With DFT (r2SCAN), we obtain for CaO₂ (Cmcm) an energy spacing of the two uppermost valence bands of 0.00 eV. Calculations on PbNbNO₂ (P4/mmm) with CHGNet 0.3.0 (machine-learned potential) yield a modulus of rigidity (Hill average) of 59.13 GPa, a VRH Young's modulus of 159.2 GPa, an elastic tensor component C11 of 276.3 GPa, an elastic tensor component C12 of 95.60 GPa, an elastic tensor component C13 of 127.9 GPa and an elastic tensor component C33 of 308.3 GPa. Calculations on Ba₂LaMg (P4mm) with DFT (r2SCAN) yield an electronic DOS at the Fermi energy of 0.92 per eV per atom. Calculations on a Fᵢ center in Hf₂AlN MAX phase (P6₃/mmc) with DFT (r2SCAN) yield a binding energy Eb of one inserted F atom of 3.39 eV, a ΔV on adding one F atom of 4.6 Å^3 and a ΔM_tot of the cell on adding one F atom of 0.00 Bohr magnetons.